Simulation summary

orthorhombic Ru5Rh [Pmm2] / DFT-r2SCAN / unit cell volume (12 atoms): 162.2 Å³
tetragonal ScHfSb [I4/mmm] / r2SCAN+rVV10 / unit cell volume (12 atoms): 269.3 Å³
orthorhombic Al4NP2Sb [Pmm2] / DFT-r2SCAN / unit cell volume: 152.1 Å³ / number of atoms in the cell: 8
monoclinic SiSO4 [C2] / r2SCAN+rVV10 / unit cell volume (Z = 26): 2521 Å³